Simulation summary

crystal	theory	remark	result
P6/mmm YCu5(10-10) on Pbcn BiVO4(001)	r2SCAN+rVV10	this method failed a lab check: work of separation	work of interfacial separation 2.34 J/m2
Fdd2 Ba3P4(010) on Fm-3m BaS(100)	r2SCAN+rVV10	-	work of interfacial separation 0.478 J/m2; shortest interfacial contact distance 3.07 Å; interface dipole 0.327 eV
thulium(0001)/yttrium oxide (110) junction	r2SCAN+rVV10	this method failed a lab check: work of separation	work of interfacial separation 1.91 J/m2
P-6m2 ZrTe(11-20) on I4/mmm WSi2(110)	r2SCAN+rVV10	-	work of interfacial separation 2.36 J/m2; shortest interfacial contact distance 2.64 Å; work function difference (ZrTe minus WSi2) -0.610 eV
terbium arsenide (100)/gold(111) junction, coincidence cell 3	r2SCAN+rVV10	-	work of interfacial separation 1.60 J/m2; shortest interfacial contact distance 2.60 Å; work function difference (TbAs minus Au) -1.30 eV
cadmium germanium arsenide (110)/AlInP2(112) [zincblende (110)] junction	r2SCAN+rVV10	-	work of separation (WoS) 1.58 J/m2; shortest interfacial contact distance 2.37 Å; interface dipole -0.08 eV
P42/nmc ZrO2(001) on Fd-3m Ge(100)	r2SCAN+rVV10	-	work of interfacial separation 0.809 J/m2; shortest interfacial contact distance 1.93 Å; interface dipole -0.104 eV
vanadium aluminum carbide (0001)/chromium aluminum carbide (0001) junction	r2SCAN+rVV10	-	work of interfacial separation 6.91 J/m2; shortest interfacial contact distance 2.66 Å; work function difference (V2AlC minus Cr2AlC) 0.267 eV
bismuth selenide (0001)/barium antimonate (11-20) junction	r2SCAN+rVV10	-	work of interfacial separation 0.29 J/m2; shortest interfacial contact distance 2.80 Å; interface dipole -0.13 eV
silver(111)/cadmium diphosphide (100) junction, coincidence cell 2	r2SCAN+rVV10	this method failed a lab check: work of separation	work of interfacial separation 1.13 J/m2
neodymium oxybromide (001)/orthorhombic cesium lead bromide (010) junction	r2SCAN+rVV10	-	work of interfacial separation 0.278 J/m2; shortest interfacial contact distance 3.16 Å; interface dipole -0.170 eV
silver(111)/aluminum antimonide (111)B junction, coincidence cell 2	r2SCAN+rVV10	this method failed a lab check: work of separation	work of interfacial separation 1.23 J/m2